Calculations on Ga3InSbAs3 (Amm2) with r2SCAN meta-GGA yield a volumetric mass density of 5.430 g/cm^3, a mean nearest-neighbour (NN) spacing of 2.496 Å, a lattice parameter a of 4.162 Å, a b-axis length of 8.341 Å, a c-axis length of 11.81 Å and an average nearest-neighbor distance at the 4-coordinate Sb site of 2.632 Å.
Calculations on UCe6O15 (P3m1) with r2SCAN meta-GGA yield a volumetric mass density of 7.36 g/cm^3, an E_hull (compound itself excluded from the hull) of 35 meV/atom and a cohesive energy of the solid of 6.86 eV/atom.